* HfSb (P213, no. 198): the RPA on the bulk modulus (on r²SCAN's orbitals) B0 (RPA) 120 GPa